the thorium iron boride ThFeB4 (P4/mmm) was studied in r2SCAN, where its volume of the conventional unit cell (6 atoms) equals 63.60 Å³ and its volume per atom equals 10.60 Å³.
the ruthenium boride RuB2 (R-3m) was studied in r2SCAN, where its volume of the conventional unit cell (hexagonal axes) equals 80.01 Å³, its number of formula units Z equals 3 and its volume per atom equals 8.890 Å³.
Within r2SCAN, Sr2AuZn4Sn3 intermetallic (P-4m2) is found to have a volume of the conventional unit cell of 230.9 Å³ and a number of formula units Z of 1.
the scandium cobalt antimonide Sc6CoSb2 (P-62m) was studied in r2SCAN, where its volume of the conventional unit cell (9 atoms) equals 197.3 Å³.
Hf2ZrRhAu2Al3 (Amm2) was studied in r2SCAN, where its volume of the conventional unit cell equals 320.7 Å³ and its number of atoms in the cell equals 18.
the calcium lead manganese oxide CaPbMn2O6 (Pmn2_1) was studied in r2SCAN+U, where its volume of the conventional unit cell (20 atoms) equals 221.0 Å³.
Within PBE, Se (R-3m) is found to have a volume of the conventional unit cell (hexagonal axes) of 242.8 Å³, a number of atoms in the cell of 9 and a volume per atom of 26.98 Å³.
Within r2SCAN+rVV10, NiN4H6O4 (C2/m) is found to have a volume of the conventional unit cell (Z = 2) of 268.4 Å³ and a volume per atom of 8.946 Å³.
Within SevenNet-l3i5 (machine-learned potential), hexagonal close-packed Ru is found to have a volume of the conventional unit cell of 27.89 Å³ and a number of atoms in the cell of 2.
NiHfO3 (R3c) was studied in r2SCAN, where its volume of the conventional unit cell (hexagonal axes, 30 atoms) equals 332.3 Å³.
Within r2SCAN, the rhodium selenide Rh3Se8 (R-3) is found to have a volume of the conventional unit cell (hexagonal axes, Z = 3) of 654.4 Å³.
Within PBEsol, the vanadium cobalt silicide VCoSi (F-43m) is found to have a volume of the conventional unit cell of 154.1 Å³ and a number of atoms in the cell of 12.
cubic perovskite CsHgF3 (Pm-3m) was studied in PBE, where its volume of the conventional unit cell (5 atoms) equals 102.0 Å³ and its volume per atom equals 20.40 Å³.
Fe6Ta5GeSb4 (I-4) was studied in r2SCAN, where its volume of the conventional unit cell equals 519.7 Å³, its number of atoms in the cell equals 32 and its volume per atom equals 16.24 Å³.
Within r2SCAN+rVV10, CoIrAgCu intermetallic (Pmm2) is found to have a volume of the conventional unit cell (4 atoms) of 54.47 Å³.
Tl4TeO5 (P2_1) was studied in r2SCAN+rVV10, where its volume of the conventional unit cell (Z = 2) equals 361.6 Å³ and its volume per atom equals 18.08 Å³.
Within MACE-MPA-0+D3(BJ) (machine-learned potential), the lutetium tantalum oxide LuTaO4 (P-4m2) is found to have a volume of the conventional unit cell (Z = 1) of 65.58 Å³.
Within WC, Na3SF (Pm-3m) is found to have a volume of the conventional unit cell (Z = 1) of 85.83 Å³.
Within PET-OMat-S (machine-learned potential), the lanthanum ruthenium silicide LaRu3Si2 (P6/mmm) (remark: doubtful: it relaxed to a cell whose proportions differ from the given one's by over 8%) is found to have a volume of the conventional unit cell of 101.5 Å³ and a number of atoms in the cell of 6.
Within HSE06, the sodium magnesium cadmium phosphide NaMg2Cd2P3 (R-3m) is found to have a volume of the conventional unit cell (hexagonal axes) of 533.5 Å³ and a number of atoms in the cell of 24.
Ta6W intermetallic (C2/m) was studied in PBEsol, where its volume of the conventional unit cell equals 243.3 Å³, its number of atoms in the cell equals 14 and its volume per atom equals 17.38 Å³.
Within r2SCAN, perovskite GaYO3 is found to have a volume of the conventional unit cell (20 atoms) of 220.4 Å³.
Within HSE06, the cesium manganese fluoride Cs2MnF5 (P4/mmm) is found to have a volume of the conventional unit cell of 179.0 Å³ and a number of atoms in the cell of 8.
ZnTe (F-43m) was studied in PET-OMAD-S (machine-learned potential), where its volume of the conventional unit cell equals 224.1 Å³ and its number of formula units Z equals 4.
AlScYLaO6 (I-4) was studied in PBEsol, where its volume of the conventional unit cell equals 229.1 Å³, its number of atoms in the cell equals 20 and its volume per atom equals 11.46 Å³.
Within WC, the silver gallium oxide Ag3GaO3 (R32) is found to have a volume of the conventional unit cell (hexagonal axes) of 302.5 Å³ and a number of atoms in the cell of 21.
CsCl-type RbI (Pm-3m) was studied in PBE, where its volume of the conventional unit cell (2 atoms) equals 90.35 Å³.
Within HSEsol, In2Ag2GeSe6 (Cc) is found to have a volume of the conventional unit cell of 1138 Å³ and a number of formula units Z of 4.
Within r2SCAN, the niobium cobalt indium antimonide Nb2Co2InSb (I-42d) is found to have a volume of the conventional unit cell of 416.2 Å³, a number of atoms in the cell of 24 and a volume per atom of 17.34 Å³.
Within HSE06+D3, stannite CuZn2InS4 (I-42m) is found to have a volume of the conventional unit cell of 318.9 Å³ and a number of atoms in the cell of 16.
La2MgN3 (Immm) was studied in HSE06, where its volume of the conventional unit cell (Z = 2) equals 191.4 Å³.
Within r2SCAN, Hf6C4S3 (P3m1) is found to have a volume of the conventional unit cell of 199.9 Å³ and a number of atoms in the cell of 13.